Simulation summary

W3Ag (P2/m) by rev-vdW-DF2 → unit cell volume 64.97 Å³, number of formula units Z 1